| compound | symmetry | functional | result |
|---|---|---|---|
| Ba2RhPt3Ga4 | P-4m2 | r2SCAN | ΔE_hull 40 meV/atom; cohesive energy E_c 4.63 eV/atom; total density of states (TDOS) at E_F 0.38 per eV per atom; γ_band 9.1 mJ/(mol K²); calculated density 9.97 g/cm3; SOC-corrected formation energy -0.822 eV/atom |
| ZrIr6Al5 | Cmmm | r2SCAN | ΔE_hull 51 meV/atom; cohesive energy E_c 6.52 eV/atom; total density of states (TDOS) at E_F 0.24 per eV per atom; γ_band 6.8 mJ/(mol K²); calculated density 13.38 g/cm3; SOC-corrected formation energy -0.961 eV/atom |
| Nd2Ru3Ge5 | Ibam | r2SCAN | ΔE_hull 0.0 meV/atom; total density of states (TDOS) at E_F 0.16 per eV per atom; γ_band 3.7 mJ/(mol K²); calculated density 8.73 g/cm3 |
| Mg2Ni2AgZn5 | P4/mbm | r2SCAN | ΔE_hull 72 meV/atom; cohesive energy E_c 2.45 eV/atom; total density of states (TDOS) at E_F 0.38 per eV per atom; γ_band 8.9 mJ/(mol K²); calculated density 6.76 g/cm3 |